DFT results

| crystal | space group | functional | remark | enthalpy of mixing ΔH_mix from the P1 end members Cs2Se2O5 and Cs2S2O5 [meV atom⁻¹] |
|---|---|---|---|---|
| Cs2SeSO5 | P1 | WC | doubtful: it includes the strain energy of another functional's geometry | 0.010 |